Calculated properties

TaInO₄ (Cmmm, #65)
functional: r²SCAN shifted to the HSE06 gap
refractive index n along [100] at λ = 589 nm: 2.16
b-axis refractive index at 589 nm: 1.98
refractive index nc at 589 nm: 2.19